DFT results

Compound & Symmetry & Case & Method & Remark & Result \\
\hline
FeCrO3 & R-3c & random alloy & r2SCAN+U & - & average magnitude of the local Fe spin moment (atomic spheres) 3.89 Bohr magnetons; average magnitude of the local Cr spin moment (atomic spheres) 2.35 Bohr magnetons; average magnitude of the local O spin moment (atomic spheres) 0.07 Bohr magnetons \\
Cr$_{0.5}$Fe$_{1.5}$O$_3$ & R$\bar{3}$c, #167 & substitutionally disordered alloy & r2SCAN+U & - & average magnitude of the local Fe spin moment (atomic spheres) 3.89 Bohr magnetons; average magnitude of the local Cr spin moment (atomic spheres) 2.34 Bohr magnetons; average magnitude of the local O spin moment (atomic spheres) 0.05 Bohr magnetons \\
CuB0.5Fe0.5S2 & I-42d & random alloy & r²SCAN & - & average magnitude of the local Fe spin moment (atomic spheres) 3.29 Bohr magnetons \\
Mg$_{0.625}$Ni$_{0.375}$O & Fm$\bar{3}$m, #225 & substitutionally disordered alloy & r2SCAN+U & - & average magnitude of the local Ni spin moment (atomic spheres) 1.68 Bohr magnetons \\
Cr$_{0.067}$B$_{0.933}$As & F$\bar{4}$3m, #216 & substitutionally disordered alloy & r²SCAN & - & average magnitude of the local Cr spin moment (atomic spheres) 2.65 Bohr magnetons \\
Fe$_{0.25}$V$_{1.75}$O$_3$ & C2/c, #15 & substitutionally disordered alloy & r2SCAN+U & - & average magnitude of the local V spin moment (atomic spheres) 1.45 Bohr magnetons; average magnitude of the local Fe spin moment (atomic spheres) 3.87 Bohr magnetons; average magnitude of the local O spin moment (atomic spheres) 0.05 Bohr magnetons \\
Cr$_{0.75}$Sb$_{1.25}$S$_3$ & P1, #1 & substitutionally disordered alloy & r2SCAN+rVV10 & The cell didn't keep the structure that is given, since its atoms moved up to 1.1 Å from their sites, so its values are those of a distorted form & average magnitude of the local Cr spin moment (atomic spheres) 2.84 Bohr magnetons; average magnitude of the local S spin moment (atomic spheres) 0.06 Bohr magnetons \\
Co$_{0.75}$Ru$_{0.25}$ & P6$_3$/mmc, #194 & substitutionally disordered alloy & r²SCAN & - & average magnitude of the local Co spin moment (atomic spheres) 1.90 Bohr magnetons; average magnitude of the local Ru spin moment (atomic spheres) 0.40 Bohr magnetons \\